Task: estimate the Stillinger-Weber (force field) result for ordered Cd0.25Zn0.25Hg0.5Se0.75Te0.25 (Cm, no. 8).
Answer: cell volume V 448.3 Å³ and number of atoms in the cell 16

Task: estimate the LDA result for Sc3YAl2N6 (P-3m1, no. 164).
Answer: cell volume (12 atoms) 125.2 Å³